Calculated properties

GaAlSb2 (I-42d) was studied in HSE06@PBE, where its computed E<sub>gap</sub> equals 1.3 eV.